Simulation summary

ReP2H8Br6 [Fm-3m, No. 225]; r2SCAN+rVV10; ⟨q_Bader⟩(Re) 1.50 e; ⟨q_Bader⟩(P) 2.62 e; ⟨q_Bader⟩(H) -0.46 e; ⟨q_Bader⟩(Br) -0.51 e
YAu3Al2 [Cmmm, No. 65]; r2SCAN; ⟨q_Bader⟩(Y) 1.82 e; ⟨q_Bader⟩(Au) -1.56 e; ⟨q_Bader⟩(Al) 1.43 e
Cr2CoIr8 [C2/m, No. 12]; r2SCAN; ⟨q_Bader⟩(Cr) 1.04 e; ⟨q_Bader⟩(Co) 0.58 e; ⟨q_Bader⟩(Ir) -0.33 e
Ti5Si2Sb [I4/mcm]; r2SCAN; ⟨q_Bader⟩(Ti) 1.08 e; ⟨q_Bader⟩(Si) -1.76 e; ⟨q_Bader⟩(Sb) -1.86 e
amidopyrine [Cc, No. 9]; r2SCAN+rVV10; ⟨q_Bader⟩(C) 0.26 e; ⟨q_Bader⟩(H) 0.04 e; ⟨q_Bader⟩(O) -0.76 e; ⟨q_Bader⟩(N) -1.07 e
C17H10BrNO4 [P21]; r2SCAN+rVV10; ⟨q_Bader⟩(C) 0.12 e; ⟨q_Bader⟩(H) 0.10 e; ⟨q_Bader⟩(O) -0.83 e; ⟨q_Bader⟩(N) 0.45 e; ⟨q_Bader⟩(Br) -0.09 e
Mo3Se4 [R-3]; r2SCAN; ⟨q_Bader⟩(Mo) 0.88 e; ⟨q_Bader⟩(Se) -0.66 e
HfSe2IBr [P-1]; r2SCAN+rVV10; ⟨q_Bader⟩(Hf) 2.05 e; ⟨q_Bader⟩(Se) -0.45 e; ⟨q_Bader⟩(I) -0.53 e; ⟨q_Bader⟩(Br) -0.63 e